Calculated properties

Ca2Pt3Si [P63/mmc] by r2SCAN → ⟨V_Bader⟩(Ca) 12.4 Å³, ⟨V_Bader⟩(Pt) 22.7 Å³, ⟨V_Bader⟩(Si) 14.4 Å³
LiSbF4 [P213], electrons by HSE06 + SOC → thermopower S with 1e+18 carriers/cm³ at 900 K -816 uV/K, thermopower S with 1e+19 carriers/cm³ at 900 K -618 uV/K, thermopower S with 1e+20 carriers/cm³ at 900 K -419 uV/K, thermopower S with 1e+21 carriers/cm³ at 900 K -216 uV/K